CaTi4Sn3O12 in Pmmn, orthorhombic by DFT-r2SCAN → magnetic moment 0.00 μB/formula unit
Be3Ti3N5 in R3m, rhombohedral by DFT-r2SCAN → magnetic moment 0.00 μB/formula unit
BiCd2InO6 in R3, rhombohedral by DFT-r2SCAN → magnetic moment 0.00 μB/formula unit
MgB7 in Imma, orthorhombic by DFT-r2SCAN → magnetic moment 0.00 μB/formula unit
LaYMgO4 in I4mm by HSEsol → magnetic moment 0.00 μB/formula unit
K2MnZr3S8 in R3m, rhombohedral by r2SCAN+rVV10 → magnetic moment 0.00 μB/formula unit
n = 2 Ruddlesden–Popper Sr3Ti2O7 by r2SCAN+rVV10 → magnetic moment 0.00 μB/formula unit
SrCrMn2F8 in Cmmm, orthorhombic by DFT-HSE06 (remark: not the ground state) → magnetic moment 14.00 μB/formula unit
MnPdNi6 in P4/mmm by DFT-PBEsol (remark: another spin order may be lower) → magnetic moment 6.48 μB/formula unit
MgHf3N4 in Pm-3m, cubic by r2SCAN+rVV10 → magnetic moment 0.00 μB/formula unit
MoMn in Cmmm, orthorhombic by DFT (LDA) (remark: another spin order may be lower) → magnetic moment 1.11 μB/formula unit
B1 RaS by r2SCAN+rVV10 → magnetic moment 0.00 μB/formula unit